DFT results

At the r²SCAN+rVV10 level, GaTiSbO6 [Pbcn] shows a unit cell volume of 375.5 Å³ and a number of atoms in the cell of 36. According to HSEsol, C15 Ir₂Gd has a unit cell volume (24 atoms) of 420.7 Å³. At the DFT (r2SCAN) level, TiScCu₂SrNaS₆ [P2₁] shows a unit cell volume (24 atoms) of 458.6 Å³. According to r²SCAN+rVV10, PtRh [P4/mmm] has a unit cell volume (2 atoms) of 28.69 Å³. At the r²SCAN+rVV10 level, NiAs-type beryllium telluride shows a unit cell volume of 76.80 Å³ and a number of formula units Z of 2. At the DFT (PBEsol) level, zinc-blende Sn₀.₅Ge₀.₅ shows a unit cell volume (8 atoms) of 230.5 Å³. According to BEEF-vdW, Hg₂SO₄ (mercurous sulfate) [P2/c] has a unit cell volume (14 atoms) of 266.8 Å³ and a volume per atom of 19.06 Å³. According to r²SCAN+U, Mn₃MgO₄ [P6₃mc] has a unit cell volume (Z = 2) of 207.2 Å³ and a volume per atom of 12.95 Å³. At the DFT (PBE) level, MnPt [P4/mmm] (remark: doubtful: the run may have ended in a false, metastable or unconverged electronic or spin state) shows a unit cell volume (Z = 1) of 29.23 Å³ and a volume per atom of 14.61 Å³. According to DFT (r2SCAN), CuIn3 [P63/mmc] has a unit cell volume of 182.4 Å³ and a number of formula units Z of 2. According to PBEsol+D3, NaGaAs [C2/m] has a unit cell volume (12 atoms) of 272.5 Å³ and a volume per atom of 22.71 Å³. At the DFT (PBEsol) level, NiSnO3 [R-3] shows a unit cell volume (hexagonal axes, Z = 6) of 330.7 Å³. According to DFT (r2SCAN), Nb₃W₄Ta [Cmmm] has a unit cell volume of 269.6 Å³ and a number of formula units Z of 2. According to r²SCAN+rVV10, C₁₇H₁₈O₅ [C2] has a unit cell volume of 1427 Å³ and a number of atoms in the cell of 160. At the r²SCAN+rVV10 level, Ga₂Ca₂GeO₇ [P2₁] shows a unit cell volume (24 atoms) of 318.7 Å³ and a volume per atom of 13.28 Å³. According to HISS, ZnAt2 [I-42d] has a unit cell volume of 502.7 Å³ and a number of formula units Z of 4.